Q: What does PET-OMat-S (machine-learned potential) give for AlMn2B2 MAB phase?
A: The volume of the unit cell is 90.43 Å³ and the number of formula units Z is 2.